First-principles data

C16H13ClOS (#9) by HSE06 -> calculated least direct gap 2.47 eV, calculated band gap with spin-orbit coupling 2.47 eV
BaLa3 (#123) by PET-MAD-S 1.6 (machine-learned potential) -> bulk modulus 19 GPa
EuGeLi2S2Se2 (#5) by r²SCAN -> quadrupole coupling size (Eu) 64.0 MHz, highest NQR line (Eu) 18.2 MHz, field gradient Vzz (Ge) 1.29 ×10²¹ V/m², field gradient's asymmetry (Ge) 0.39, quadrupole coupling size (Ge) 6.10 MHz, highest NQR line (Ge) 1.00 MHz
LuNb2O8Sc (#8), cell parameters taken from LuAlNb2O8 by r²SCAN -> lowest optical phonon at the zone centre (negative if imaginary) 71.47 cm⁻¹
Ba3In2P4 (#15), V_P center, Wyckoff site 8f, x = 0.16, y = 0.09, z = 0.57 by DD-RSH-CAM (remark: further charges may be stable) -> transition level above valence band (+3/+1) 0.17 eV, transition level below conduction band (+3/+1) 1.75 eV, transition level above valence band (+1/0) 1.14 eV, transition level below conduction band (+1/0) 0.79 eV, transition level above valence band (0/-1) 1.19 eV, transition level below conduction band (0/-1) 0.74 eV
C14H8CuF4N4O4 (#2) by r2SCAN+rVV10 and HSE06 -> highest polar longitudinal frequency 3312 cm-1
C49 TiSi2 (Cmcm), (130) surface by r2SCAN+rVV10 -> surface energy 2.0 J/m2
Hf6NiSn2 (#189) by r²SCAN -> volume 21 Å³/atom